Simulation summary

r²SCAN with HSE06's shift gives amorphous As38Ge32Te30 (remark: a learned potential made the glass) a n(1550 nm) of 4.305.
r²SCAN with HSE06's shift predicts that amorphous Sb50Te50 (remark: a learned potential made the glass) has a n(1550 nm) of 5.247.
r²SCAN with HSE06's shift gives non-crystalline Ga14As24Sb14Se48 (at.%) (remark: a learned potential made the glass) a n(1550 nm) of 3.157.
r²SCAN with HSE06's shift predicts that amorphous Ge21As13Te45Se21 (remark: a learned potential made the glass) has a n(1550 nm) of 3.678.
r²SCAN with HSE06's shift gives amorphous Ge20Se71S9 (remark: a learned potential made the glass) a n(1550 nm) of 2.439.